Computed values

Sn4Ag3PdBa2 [P-4m2]
functional: r2SCAN
volume per atom: 26.3 Å3/atom

CuZrSi (001) [Pnma], 10.8 Å thick film
functional: PBEsol
theoretical electronic band gap: 0.00 eV

Pt3Ni6La2Ca [R-3m]
functional: r2SCAN
La 5d orbital occupancy per atom: 2.5
barycentre of the filled part of the La 5d band referenced to the Fermi energy: -2.92 eV
La 4f orbital occupancy per atom: 0.3
barycentre of the filled part of the La 4f band referenced to the Fermi energy: -2.05 eV
Ni 3d orbital occupancy per atom: 8.8
barycentre of the filled part of the Ni 3d band referenced to the Fermi energy: -1.79 eV

TaSbO [P21/c]
functional: LDA
remark: doubtful: it includes the strain energy of another functional's geometry
E_f: -1.18 eV per atom

PdSeO3 [C2/m], at 600 K
functional: r2SCAN+rVV10
50% thermal conductivity accumulation frequency: 51 cm-1
90% thermal conductivity accumulation frequency: 237 cm-1

Ag(111) on an anti-rutile-structured Ti2N(101) substrate
functional: r2SCAN+rVV10
interface separation energy: 2.19 J m-2
effective work of adhesion min(W_sep, 2γ_metal): 2.19 J m-2
wetting angle θ: 39 °
separation between the metal and substrate slabs: 2.26 Å

Au4Ag2Ca [I4/mmm]
functional: r2SCAN
theoretical Eg^SOC: 0.00 eV

potassium monoferrite [Pbca]
functional: r2SCAN
remark: in its own antiferromagnetic order
magnetic moment per atom: 0.00 μB per atom